First-principles data

According to r²SCAN+rVV10, Tl2PuI2Br4 (Immm) has a calculated bandgap of 0.82 eV.

According to r²SCAN, CsZnBe2F8 (R-3) has an E$_{hull}$ of 60 meV/atom, a cohesive energy per atom of 4.30 eV atom⁻¹ and a density ρ of 3.55 g/cc.